{"compound": "TiRuFeAl", "space_group": "F-43m", "method": "WC", "total magnetic moment per atom [μB per atom]": 0.2}
{"compound": "Fr3Cu2Cl8", "space_group": "C2/m", "method": "r²SCAN+rVV10", "total magnetic moment per atom [μB per atom]": 0.0}
{"compound": "Tl2NpBr2Cl4", "space_group": "C2/m", "method": "r²SCAN+rVV10", "total magnetic moment per atom [μB per atom]": 0.0}
{"compound": "Cd4MnPd5", "space_group": "P4/mmm", "system": "spins antiparallel between neighbouring (100) planes", "method": "DFT-PBEsol", "total magnetic moment per atom [μB per atom]": 0.0}
{"compound": "Ba7SrCaSi12O15(CN2)6N8", "space_group": "P1", "method": "PBE0", "total magnetic moment per atom [μB per atom]": 0.0}
{"compound": "KIn2PuCl6", "space_group": "C2", "method": "r²SCAN+U", "total magnetic moment per atom [μB per atom]": 0.5}
{"compound": "SrCdB8O14", "space_group": "Pmn21", "method": "DFT-r2SCAN", "total magnetic moment per atom [μB per atom]": 0.0}
{"compound": "La3CoIn3Sn2", "space_group": "P-62m", "method": "DFT-r2SCAN", "total magnetic moment per atom [μB per atom]": 0.0}
{"compound": "calcite-type gallium orthoborate", "method": "DFT-r2SCAN", "total magnetic moment per atom [μB per atom]": 0.0}
{"compound": "Y3InO", "space_group": "P63/mmc", "method": "DFT-r2SCAN", "total magnetic moment per atom [μB per atom]": 0.3}
{"compound": "In9O8", "space_group": "Fm-3m", "method": "DFT-r2SCAN", "total magnetic moment per atom [μB per atom]": 0.0}
{"compound": "MoVTe4", "space_group": "P-6m2", "method": "rVV10", "total magnetic moment per atom [μB per atom]": 0.2}